First-principles data

HfHF3 [R-3m, no. 166] by r2SCAN -> cell volume (hexagonal axes) 166.8 Å³, number of atoms in the cell 15
Cr3O5 [Cmcm] by r2SCAN -> unit cell volume 341.4 Å³, number of formula units Z 4, volume per atom 10.67 Å³
TaNiPtZn [F222, no. 22] by PBEsol -> unit-cell volume (Z = 4) 225.0 Å³
CaLaMnH6 [F-43m] by PBE -> cell volume V (Z = 4) 375.8 Å³, volume per atom 10.44 Å³
FeCuB [Fdd2, no. 43] by PBE -> cell volume (48 atoms) 478.6 Å³, volume per atom 9.970 Å³
Al2InGa9N12 [P31m, no. 157] by PBEsol -> unit cell volume (24 atoms) 275.9 Å³
CoPtAl2 [P4/mmm, no. 123] by PBE -> volume of the unit cell (4 atoms) 52.93 Å³, volume per atom 13.23 Å³
In7AsSb6 [R3m, no. 160] by PBEsol -> cell volume V (hexagonal axes, Z = 3) 1415 Å³, volume per atom 33.69 Å³